DFT results

DFT (r2SCAN) run on RbNaTa2O6 in P4/mmm finished: crystallographic density D_x = 7.41 g/cc, E_hull (compound itself excluded from the hull) = 25 meV atom⁻¹, atomisation energy per atom = 6.31 eV/atom